DFT results

Q: What does r²SCAN+rVV10 give for AgCrP2Se6 (C2)?
A: The interlayer sliding barrier is 1.41 meV Å⁻².

Task: estimate the r²SCAN+D4 result for ErSeI (Pmmn).
Answer: interlayer sliding barrier 3.34 meV Å⁻² and interlayer sliding barrier (at the harder gap if there are two) 3.34 meV Å⁻²